Computed values

When barium tantalum niobium oxide (BaTaNbO$_{6}$) [P312, No. 149] is calculated with r2SCAN meta-GGA, the shear modulus is 37 GPa and the Young's modulus is 99 GPa.
We ran r2SCAN meta-GGA on KSiO(BO$_{3}$) [P321, No. 150] and found that its shear modulus is 23 GPa and its Young's modulus is 56 GPa.
We ran r2SCAN meta-GGA on intermetallic EuRhGa$_{2}$ [Cmcm, No. 63] and found that its shear modulus is 26 GPa and its Young's modulus is 68 GPa.
We ran r²SCAN+rVV10 on Tl$_{2}$SbAsO$_{6}$ [P$\bar{3}$1c, No. 163] and found that its shear modulus is 28 GPa and its Young's modulus is 70 GPa.
When RuPo2 [Pbcn] is calculated with r²SCAN+rVV10, the shear modulus is 62 GPa and the Young's modulus is 154 GPa.
When Ca2NiN2 [I4/mmm] is calculated with GGA-PBE, the shear modulus is 49 GPa and the Young's modulus is 124 GPa.
We ran r2SCAN meta-GGA on intermetallic BaCdPb [P6$_{3}$mc, No. 186] and found that its shear modulus is 19 GPa and its Young's modulus is 46 GPa.
We ran r²SCAN+U on iron aluminum oxide (FeAl$_{3}$O$_{6}$) [R32, No. 155] and found that its shear modulus is 139.3 GPa and its Young's modulus is 351 GPa.
When LiMgGaF6 [P42nm] is calculated with r2SCAN meta-GGA, the shear modulus is 47.1 GPa and the Young's modulus is 119 GPa.
We ran r²SCAN+rVV10 on WOF$_{4}$ (tungsten oxide tetrafluoride) [I4, No. 79] and found that its shear modulus is 18 GPa and its Young's modulus is 43 GPa.
We ran r2SCAN meta-GGA on rubidium lanthanum beryllium phosphide (RbLaBe$_{4}$P$_{4}$) [P4/mmm, No. 123] (ISPIN = 1) and found that its shear modulus is 40.1 GPa and its Young's modulus is 98.8 GPa.
We ran r2SCAN meta-GGA on YPtIn [P-62m] (no spin) and found that its shear modulus is 33 GPa and its Young's modulus is 90 GPa.
We ran r²SCAN+rVV10 on NaAlF4 [Cmcm] and found that its shear modulus is 46 GPa and its Young's modulus is 115 GPa.
When intermetallic Sm$_{2}$Rh$_{4}$InPb [P4/mmm, No. 123] is calculated with GGA-PBE, the shear modulus is 42.5 GPa and the Young's modulus is 114 GPa.
We ran r2SCAN meta-GGA on Ca3Si2P4 [P21/c] and found that its shear modulus is 45 GPa and its Young's modulus is 109 GPa.
We ran GGA-PBE on lithium beryllium phosphide (LiBeP) [P4/nmm, No. 129] and found that its shear modulus is 43 GPa and its Young's modulus is 105 GPa.
We ran r²SCAN+U on zinc nickel fluoride (ZnNiF$_{6}$) [P312, No. 149] and found that its shear modulus is 40 GPa and its Young's modulus is 104 GPa.
When barium manganese oxide (Ba$_{3}$MnO$_{4}$) [R$\bar{3}$c, No. 167] is calculated with r²SCAN+rVV10, the shear modulus is 34 GPa and the Young's modulus is 89 GPa.
When Sc$_{2}$ClF$_{5}$ [Imm2, No. 44] is calculated with r²SCAN+rVV10, the shear modulus is 25 GPa and the Young's modulus is 59 GPa.
When ordered Cs$_{0.5}$Na$_{0.5}$H [Cmce, No. 64] is calculated with r2SCAN meta-GGA, the shear modulus is 5 GPa and the Young's modulus is 13 GPa.
We ran GGA-PBE on TmIr3B [Pm-3m] and found that its shear modulus is 113.1 GPa and its Young's modulus is 291 GPa.
When intermetallic LaAuSn [P$\bar{6}$m2, No. 187] (ISPIN = 1) is calculated with r2SCAN meta-GGA, the shear modulus is 24 GPa and the Young's modulus is 63 GPa.
When SrS2 [I4/mcm] is calculated with r²SCAN+rVV10, the shear modulus is 33 GPa and the Young's modulus is 83 GPa.
When corundum-type cobalt sesquioxide is calculated with r²SCAN+U, the shear modulus is 172 GPa and the Young's modulus is 428 GPa.